DFT results

1. TiCoIr2 in P4/mmm: r²SCAN Co spin moment magnitude (with SOC) 1.56 μ_B
2. barium zinc pyrophosphate in P-1, electron carriers: r²SCAN + spin-orbit coupling maximum power factor divided by relaxation time at 300 K 3.1 ×10¹⁰ W/(m K² s), maximum power factor divided by relaxation time at 600 K 8.5 ×10¹⁰ W/(m K² s), maximum power factor divided by relaxation time at 900 K 15 ×10¹⁰ W/(m K² s)